Computed values

formula, space group, functional, vibrational entropy (50 K) [J/(mol K)], vibrational entropy (100 K) [J/(mol K)], vibrational entropy (200 K) [J/(mol K)], vibrational entropy (298 K) [J/(mol K)], vibrational entropy (600 K) [J/(mol K)], vibrational entropy (1000 K) [J/(mol K)], lab value
CaP6N12H4, #64, r²SCAN, 9, 41, 133, 230, 485, 727, -
KSmP4O12, #15, r²SCAN, 31, 92, 214, 317, 554, 761, -
zinc gallium oxide spinel (ZnGa2O4), -, r²SCAN, 4.9, 24.5, 74.9, 121.1, 225.4, 310.1, -
pyrite-type GeN2, Pa-3, r²SCAN, 0.6, 4.2, 17.4, 32.1, 70.8, 105.6, -
Sc5Ge3, #193, r²SCAN, 15.2, 69.6, 171.2, 243.2, 377.6, 478.4, -
type-IV clathrate elemental silicon (Si), -, r²SCAN, 0.8, 4.0, 12.1, 19.3, 34.8, 47.0, "Si (Fd-3m): standard entropy = 18.7 J/(mol K) (298.2 K, heat capacity integration)"
Zr5CuSn3, #193, r²SCAN, 36.9, 119.7, 248.4, 332.1, 485.1, 599.4, -
O3-NaCoO2, R-3m, r²SCAN+U, 1.2, 8.0, 32.8, 58.0, 116.4, 164.4, -
C10H22MgO2, C2/c, r²SCAN+rVV10, 38, 105, 228, 326, 595, 882, -
Nb2NiSe2S4, #12, r²SCAN+rVV10, 19.8, 69.3, 169.2, 244.8, 392.4, 504.9, -
NiAlS2, I212121, r²SCAN, 8.8, 29.6, 70.4, 102.4, 166.4, 216.4, -
half-Heusler TaRhSn, -, r²SCAN, 8.4, 32.1, 72.6, 100.2, 150.9, 189.0, -
W3MoTe2Se6, #187, r²SCAN+rVV10, 36, 121, 274, 382, 583, 734, -
InSiS3, #12, r²SCAN+rVV10, 18.0, 47.0, 100.5, 141.0, 221.5, 283.5, -
MnZrSe4, #12, r²SCAN+rVV10, 28.2, 81.6, 165.0, 220.8, 322.8, 398.4, -
ZrMn6Sn6, #191, r²SCAN, 55, 176, 361, 484, 705, 870, -